compound & space group & functional & result \\
\hline
Al2 C2 O2 Sc1 Y1 & R$\bar{3}$m & r2SCAN & computed least direct gap 1.32 eV \\
In2 Na2 S5 Zn1 & C2/m & HSE06 & computed least direct gap 2.13 eV \\
lutetium oxide iodide & P4/nmm & HSE06 & computed least direct gap 4.57 eV \\
copper(I) tetrathiophosphate & I$\bar{4}$2m & HSE06 & computed least direct gap 2.28 eV \\
As2 Mn1 S4 & C2/c & r2SCAN+rVV10 & computed least direct gap 1.71 eV \\
Ag2TeSe2S & Cmc21 & HSEsol & computed least direct gap 1.87 eV; computed band gap with spin-orbit coupling 1.80 eV; density 5.83 g/cm³; energy above competing phases 10 meV/atom \\
Co1 I4 Pt1 & P4$_{2}$/mcm & r2SCAN+U+rVV10 & computed least direct gap 0.87 eV \\
Sr2CoCrO5 & Pmc21 & r2SCAN+U & computed least direct gap 1.54 eV \\